First-principles data

V2PtC in #166 by r2SCAN -> nearest neighbours (V–C) 1.99 Å, nearest neighbours (V–Pt) 2.74 Å
CrMnAs2 in Pnnm by r2SCAN -> nearest neighbours (Mn–As) 2.57 Å, nearest neighbours (Cr–As) 2.58 Å
C2H9N4O5P in #2 by r²SCAN+rVV10 -> nearest neighbours (H–N) 1.01 Å, nearest neighbours (H–O) 1.01 Å, nearest neighbours (C–O) 1.23 Å, nearest neighbours (C–N) 1.32 Å, nearest neighbours (P–O) 1.51 Å
Rb2LiMnBr6 in #164 by r²SCAN+U+rVV10 -> nearest neighbours (Mn–Br) 2.58 Å, nearest neighbours (Li–Br) 2.67 Å, nearest neighbours (Rb–Br) 3.64 Å
PaNI in R-3m by r²SCAN+rVV10 -> nearest neighbours (Pa–N) 2.24 Å, nearest neighbours (Pa–I) 3.25 Å
vanadium(IV) oxyfluoride (VOF2) in #1 by r²SCAN+U -> nearest neighbours (V–O) 1.61 Å, nearest neighbours (V–F) 1.90 Å
Mg2ZnAl in #38 by r2SCAN -> nearest neighbours (Zn–Al) 2.61 Å, nearest neighbours (Mg–Zn) 2.82 Å, nearest neighbours (Mg–Al) 2.89 Å
Sr2CaTeO6 in #148 by r2SCAN -> nearest neighbours (Te–O) 1.93 Å, nearest neighbours (Ca–O) 2.27 Å, nearest neighbours (Sr–O) 2.54 Å
YbCoO3 in #62 by r²SCAN+U -> nearest neighbours (Co–O) 1.91 Å, nearest neighbours (Yb–O) 2.19 Å
SrAg8Zn4 in #139 by r2SCAN -> nearest neighbours (Zn–Zn) 2.62 Å, nearest neighbours (Ag–Zn) 2.70 Å, nearest neighbours (Ag–Ag) 2.82 Å, nearest neighbours (Sr–Ag) 3.29 Å
niahite (NH4MnPO4·H2O) by r²SCAN+U+rVV10 -> nearest neighbours (H–O) 0.98 Å, nearest neighbours (N–H) 1.03 Å, nearest neighbours (P–O) 1.52 Å, nearest neighbours (Mn–O) 2.11 Å
ThFe4As12 in #204 by r2SCAN -> nearest neighbours (Fe–As) 2.34 Å, nearest neighbours (Th–As) 3.12 Å